First-principles data

Formula; Symmetry; measured; Method; Result
CaI8Li6; Fm-3m, #225; -; r2SCAN+rVV10; "E_hull 8 meV atom⁻¹; cohesive energy 3.03 eV/atom; density 4.16 g/cm^3; formation energy with SOC -1.439 eV/atom"
Ag2CrS6V2; C2/m, #12; -; r²SCAN; "E_hull 34 meV atom⁻¹; cohesive energy 4.13 eV/atom; density 4.26 g/cm^3"
Ba2MgO3; C2/c; -; r²SCAN; "E_hull 31 meV atom⁻¹; cohesive energy 5.18 eV/atom; density 5.43 g/cm^3"
ClF6PRb2; C2/m, #12; -; r²SCAN; "E_hull 24 meV atom⁻¹; cohesive energy 3.99 eV/atom; density 3.11 g/cm^3"
ClGaSe; Pmn2_1, #31; ClGaSe (phase not stated): density 3.54 g/cm³; r2SCAN+rVV10; "E_hull 0.0 meV atom⁻¹; cohesive energy 3.38 eV/atom; density 3.98 g/cm^3"
Br10MnY6; P-1, #2; -; r2SCAN+rVV10; "E_hull 48 meV atom⁻¹; cohesive energy 4.29 eV/atom; density 4.44 g/cm^3"
In3O8Rb3Ru; R-3m, #166; -; r²SCAN; "E_hull 25 meV atom⁻¹; cohesive energy 4.20 eV/atom; density 5.76 g/cm^3"
C16H16CuN2O10; P-1; -; r2SCAN+rVV10; "E_hull 378 meV atom⁻¹; cohesive energy 4.82 eV/atom; density 1.81 g/cm^3"
Cl6CuTl2V; P-3m1, #164; -; r2SCAN+U+rVV10; "E_hull 8 meV atom⁻¹; density 5.18 g/cm^3; formation energy with SOC -1.163 eV/atom"
Cl5Cs2MgRb; Immm, #71; -; r2SCAN+rVV10; "E_hull 40 meV atom⁻¹; cohesive energy 3.49 eV/atom; density 3.16 g/cm^3"
Mn2O6Ti; P-31m, #162; -; r2SCAN+U; "E_hull 27 meV atom⁻¹; density 4.92 g/cm^3"
C8H7CoNO5; P-1; -; r2SCAN+rVV10; "E_hull 143 meV atom⁻¹; cohesive energy 5.19 eV/atom; density 2.11 g/cm^3"
AsAuCs; Cmce, #64; -; r2SCAN+rVV10; "E_hull 0.0 meV atom⁻¹; cohesive energy 3.13 eV/atom; density 7.01 g/cm^3; formation energy with SOC -0.568 eV/atom"
AgCl6CsMo; P312, #149; -; r2SCAN+U+rVV10; "E_hull 92 meV atom⁻¹; density 3.10 g/cm^3"
C15H8ClNO2; P-1, #2; -; r2SCAN+rVV10; "E_hull 280 meV atom⁻¹; cohesive energy 5.53 eV/atom; density 1.65 g/cm^3"
Br6CsSbSr; P312, #149; -; r2SCAN+rVV10; "E_hull 75 meV atom⁻¹; cohesive energy 3.13 eV/atom; density 3.61 g/cm^3; formation energy with SOC -1.524 eV/atom"
magnesium niobate; P2_1/c, #14; MgNb2O6 (magnocolumbite, Pbcn): density 4.99 g/cm³; r²SCAN; "E_hull 81 meV atom⁻¹; cohesive energy 6.43 eV/atom; density 4.72 g/cm^3"
La2Th2O7; P-4m2; -; r²SCAN; "E_hull 61 meV atom⁻¹; cohesive energy 7.50 eV/atom; density 7.85 g/cm^3; formation energy with SOC -3.900 eV/atom"
lutetium scandate; P6_3cm, #185; -; r²SCAN; "E_hull 45 meV atom⁻¹; cohesive energy 7.19 eV/atom; density 6.89 g/cm^3"
Cs2Pd4S17U6; P4/mnc, #128; -; r²SCAN; "E_hull 0.0 meV atom⁻¹; cohesive energy 4.95 eV/atom; density 6.23 g/cm^3; formation energy with SOC -1.476 eV/atom"
LuNpO4; P4/mmm, #123; -; r²SCAN; "E_hull 47 meV atom⁻¹; cohesive energy 6.92 eV/atom; density 10.78 g/cm^3; formation energy with SOC -3.600 eV/atom"
C11H13N5NiOS4; P2_1, #4; -; r2SCAN+rVV10; "E_hull 189 meV atom⁻¹; cohesive energy 4.67 eV/atom; density 1.81 g/cm^3"
B2CdO5Sr; C2/c, #15; -; r²SCAN; "E_hull 0.0 meV atom⁻¹; cohesive energy 5.84 eV/atom; density 4.68 g/cm^3"
C14H28Al4B2Br14N4; P-1; -; r2SCAN+rVV10; "E_hull 139 meV atom⁻¹; cohesive energy 4.10 eV/atom; density 2.51 g/cm^3"